Simulation summary

1. zinc blende ZnSe, lithium–nitrogen complex (LiZn–NSe): r²SCAN lowest energy found at a separation of 4.7 Å relative to the nearest-neighbor pair (charge state -2) -0.24 eV
2. bixbyite indium oxide (Ia-3, #206), fluorine–magnesium complex (FO–MgIn): r²SCAN lowest energy found at a separation of 4.01 Å relative to the nearest-neighbor pair (charge state 0) 0.36 eV, lowest energy found at a separation of 4.11 Å relative to the nearest-neighbor pair (charge state 0) 0.34 eV, lowest energy found at a separation of 4.55 Å relative to the nearest-neighbor pair (charge state 0) 0.32 eV
3. monoclinic HfO2 (P21/c), Sr on Hf's site next to Ti on Hf's site: r²SCAN lowest energy found at a separation of 4.54 Å relative to the nearest-neighbor pair (charge state -2) 0.39 eV
4. β-gallium oxide, sulfur–silicon complex (SO–SiGa): r²SCAN lowest energy found at a separation of 3.3 Å relative to the nearest-neighbor pair (charge state +1) -0.40 eV, lowest energy found at a separation of 3.55 Å relative to the nearest-neighbor pair (charge state +1) -0.41 eV, lowest energy found at a separation of 4.29 Å relative to the nearest-neighbor pair (charge state +1) -0.56 eV, lowest energy found at a separation of 4.49 Å relative to the nearest-neighbor pair (charge state +1) -0.47 eV
5. zinc blende SiGe (F-43m, #216), phosphorus–vacancy complex (PGe–VGe), long-range-ordered alloy: r²SCAN (remark: P_Ge–v_Ge(+1) can rearrange into a lower defect; P_Ge–v_Ge can rearrange into a lower defect) lowest energy found at a separation of 5.55 Å relative to the nearest-neighbor pair (charge state +1) 0.11 eV
6. C (carbon) (Fd-3m, #227), germanium–magnesium complex (GeC–MgC): r²SCAN lowest energy found at a separation of 2.52 Å relative to the nearest-neighbor pair (charge state -2) -1.79 eV, lowest energy found at a separation of 2.95 Å relative to the nearest-neighbor pair (charge state -2) -1.90 eV, lowest energy found at a separation of 3.56 Å relative to the nearest-neighbor pair (charge state -2) -1.51 eV